Formula	Space group	Method	Result
SrYGaTe4	Pnma	r²SCAN	conventional cell volume (Z = 4) 1021 Å³
YHf₂N₃	C2/m, no. 12	r²SCAN	unit cell volume 298.1 Å³; number of atoms in the cell 24; volume per atom 12.42 Å³
Pd₃Ge₂	P-3m1, no. 164	PET-MAD-S 1.6 (machine-learned potential)	unit-cell volume 83.59 Å³; number of atoms in the cell 5
TeCl₄	C2/c, no. 15	PET-OMat (a learned potential that was trained on PBE), at its own relaxed structure and not DFT's	volume of the conventional unit cell (Z = 16) 3051 Å³; volume per atom 38.14 Å³
TiPd₅	F-43m, no. 216	GGA-PBE	volume of the conventional unit cell 387.4 Å³; number of atoms in the cell 24
YSc3AlN5	Cm	GGA-PBEsol	volume of the conventional unit cell (20 atoms) 226.9 Å³; volume per atom 11.35 Å³
PtI₃Cl	P-1, no. 2	r²SCAN+rVV10	volume of the conventional unit cell 325.4 Å³; number of atoms in the cell 10; volume per atom 32.54 Å³
Si2CGe	P3m1	GGA-PBEsol	unit cell volume (Z = 1) 61.02 Å³; volume per atom 15.26 Å³
Rb₂Se₂O₃	P-3m1, no. 164	r²SCAN	unit cell volume 332.8 Å³; number of formula units Z 2; volume per atom 23.77 Å³
PbHgSSe	P4/mmm	MACE-MPA-0 (machine-learned potential)	unit-cell volume 104.5 Å³; number of atoms in the cell 4
LuOsPd	P-1, no. 2	r²SCAN	volume of the conventional unit cell (Z = 16) 852.5 Å³
Er₃Fe₂C₃	Pnma, no. 62	r²SCAN	unit cell volume 480.3 Å³; number of atoms in the cell 32
NbOBr₃	Aem2, no. 39	rev-vdW-DF2	cell volume V 635.7 Å³; number of formula units Z 4
vacancy-ordered double perovskite Rb₂PdBr₆	Fm-3m, no. 225	r²SCAN+rVV10	unit cell volume 1095 Å³; number of formula units Z 4; volume per atom 30.43 Å³
Ta₇Nb	Pmmm, no. 47	r²SCAN	conventional cell volume 144.7 Å³; number of formula units Z 1
Tl₂C₂O₄	P2₁/c, no. 14	r²SCAN	cell volume 257.8 Å³; number of atoms in the cell 16
Sr₂CuUS₅	Cmc2₁, no. 36	r²SCAN	volume of the unit cell (36 atoms) 851.4 Å³; volume per atom 23.65 Å³
TaNb₃S₈	Immm, no. 71	HSE06	conventional cell volume 482.0 Å³; number of formula units Z 2
HfZrRuSi₂	C2/m, no. 12	r²SCAN	cell volume 333.7 Å³; number of atoms in the cell 20
Hf₃TiPo₂	Pmma, no. 51	r²SCAN+D4	volume of the conventional unit cell (12 atoms) 307.7 Å³
LuScCl₄Br₂	C2, no. 5	rev-vdW-DF2	cell volume (Z = 2) 455.6 Å³
lithium niobate-type ZnGeO₃	-	GGA-PBEsol	cell volume V (hexagonal axes) 287.5 Å³; number of formula units Z 6
KAuTe	P6₃/mmc, no. 194	r²SCAN+rVV10	unit-cell volume 182.2 Å³; number of atoms in the cell 6; volume per atom 30.37 Å³
La₆PbBi	Fm-3m, no. 225	r²SCAN	volume of the unit cell 1048 Å³; number of atoms in the cell 32; volume per atom 32.75 Å³